Simulation summary

1. MoRu3 (Pmmn), (010) surface, ending in half a plane of Ru over MoRu: r2SCAN meta-GGA tensile surface stress averaged over directions 2.3 N/m